Calculated properties

DFT (PBEsol) predicts that Li2ScAg11B4 (space group P-3m1) has a net magnetic moment per formula unit of 0.00 μB.